Simulation summary

r²SCAN+U run on NaNi2CoF8 (sodium nickel cobalt fluoride) in Cmmm finished: nearest-neighbour bond length d(Co–F) = 1.89 angstrom, nearest-neighbour bond length d(Ni–F) = 1.98 angstrom, nearest-neighbour bond length d(Na–F) = 2.14 angstrom